DFT results

compound  symmetry  case  theory  result
SiBr4  I-42m  at 4 GPa  PET-OMAD-S+D3(BJ) (machine-learned potential)  lowest zone-center optical phonon frequency (negative if imaginary) 78.45 1/cm
InGa₅P₃Bi₃  P3m1, trigonal  -  r2SCAN meta-GGA  lowest zone-center optical phonon frequency (negative if imaginary) 18.27 1/cm
MoPt2Ni  P4/mmm  -  MACE-MPA-0 (machine-learned potential)  lowest zone-center optical phonon frequency (negative if imaginary) 67.61 1/cm
ZrAuIn  P6₃mc, hexagonal  -  SevenNet-l3i5 (machine-learned potential)  lowest zone-center optical phonon frequency (negative if imaginary) 55.61 1/cm
Cu₂Ga₂STe₃  C2, monoclinic  (001) biaxial strain, ε_∥ = +2%, ε_⊥ = 0  HSE06 hybrid DFT  lowest zone-center optical phonon frequency (negative if imaginary) 63.19 1/cm
SrMn2As2  I4/mmm  at 0.5 GPa  r2SCAN meta-GGA  lowest zone-center optical phonon frequency (negative if imaginary) 76.81 1/cm
InGa5P6  Pmm2  -  GFN1-xTB (tight binding)  lowest zone-center optical phonon frequency (negative if imaginary) 56.38 1/cm
AlB₂N₃  Cmc2₁, orthorhombic  -  r2SCAN meta-GGA  lowest zone-center optical phonon frequency (negative if imaginary) 224.4 1/cm; average lattice thermal conductivity at 300 K 115.4 W/m·K; orientation-averaged phonon thermal conductivity at 300 K for isotopically pure material 121.3 W/m·K
KLiMg₂Bi₂  P4mm, tetragonal  -  DFT (PBEsol)  lowest zone-center optical phonon frequency (negative if imaginary) 54.07 1/cm
Ti₄MoPd  P4/mmm, tetragonal  -  MACE-MPA-0 (machine-learned potential)  lowest zone-center optical phonon frequency (negative if imaginary) 86.04 1/cm
2H-VTe₂  -  -  vdW-DF2  lowest zone-center optical phonon frequency (negative if imaginary) 15.31 1/cm
Pd₇Hg  Fm3̄m, cubic  -  HSE06 hybrid DFT  lowest zone-center optical phonon frequency (negative if imaginary) 79.00 1/cm